Crystal & Space group & Functional & Result \\
\hline
(VO)2F4·3H2O & C2/c & r²SCAN+U+rVV10 & energy above hull 0.0 meV/atom; density 2.80 g/cm³ \\
Ca4AlTi3Si4O19F & P-1 & DFT (r2SCAN) & energy above hull 3 meV/atom; cohesive energy 6.46 eV/atom; density 3.51 g/cm³ \\
KZnInBr4 & P21/m & r²SCAN+rVV10 & energy above hull 9 meV/atom; cohesive energy 2.82 eV/atom; density 4.03 g/cm³ \\
BaCrSn2F8 & P-1 & r²SCAN+U+rVV10 & energy above hull 74 meV/atom; density 5.24 g/cm³; formation energy with spin-orbit coupling -2.946 eV/atom \\
In2Cr2TiS6 & C2/m & DFT (r2SCAN) & energy above hull 58 meV/atom; cohesive energy 4.09 eV/atom; density 4.09 g/cm³ \\
Pb3Bi2Se6 & R-3m & r²SCAN+rVV10 & energy above hull 4 meV/atom; cohesive energy 3.34 eV/atom; density 7.89 g/cm³; formation energy with spin-orbit coupling -0.458 eV/atom \\
C18H13BrN2O2 & Pc & r²SCAN+rVV10 & energy above hull 258 meV/atom; cohesive energy 5.24 eV/atom; density 1.71 g/cm³ \\
lithium hexafluorozirconate & P-31m & DFT (r2SCAN) & energy above hull 0.0 meV/atom; cohesive energy 5.26 eV/atom; density 3.69 g/cm³ \\
C20H14N4O4 & P-1 & r²SCAN+rVV10 & energy above hull 394 meV/atom; cohesive energy 5.18 eV/atom; density 1.51 g/cm³ \\
CsSn & I41/acd & DFT (r2SCAN) & energy above hull 0.0 meV/atom; cohesive energy 2.39 eV/atom; density 4.44 g/cm³; formation energy with spin-orbit coupling -0.419 eV/atom \\
C14H19NO5S & P21 & r²SCAN+rVV10 & energy above hull 194 meV/atom; cohesive energy 4.66 eV/atom; density 1.42 g/cm³ \\
Ba2SrPbS4 & Imma & r²SCAN+rVV10 & energy above hull 18 meV/atom; cohesive energy 4.73 eV/atom; density 4.89 g/cm³; formation energy with spin-orbit coupling -1.969 eV/atom \\
CsTlHgBr6 & P312 & r²SCAN+rVV10 & energy above hull 61 meV/atom; cohesive energy 2.29 eV/atom; density 4.75 g/cm³; formation energy with spin-orbit coupling -0.862 eV/atom \\
In6ICl5 & C2/m & r²SCAN+rVV10 & energy above hull 66 meV/atom; cohesive energy 2.85 eV/atom; density 4.49 g/cm³; formation energy with spin-orbit coupling -0.854 eV/atom \\
Mg2CdZn2Se5 & Imm2 & r²SCAN+rVV10 & energy above hull 21 meV/atom; cohesive energy 3.23 eV/atom; density 4.57 g/cm³ \\
CuGeIrS4 & Imma & DFT (r2SCAN) & energy above hull 0.0 meV/atom; cohesive energy 4.34 eV/atom; density 6.23 g/cm³; formation energy with spin-orbit coupling -0.526 eV/atom \\